Q: What does DFT-PBEsol give for CaCu₂GaGe (space group Imm2)?
A: The formation energy from the elements is -0.33 eV per atom.

Q: What does rev-vdW-DF2 give for AlRhF6 (space group R-3)?
A: The formation energy from the elements is -2.53 eV per atom.